At the PBE level, Ca6Mg17Mn6 (Fm-3m) shows a unit cell volume (Z = 4) of 2798 Å³.
According to vdW-DF2, bismuthinite (Bi2S3) has a volume of the unit cell (Z = 4) of 576.2 Å³.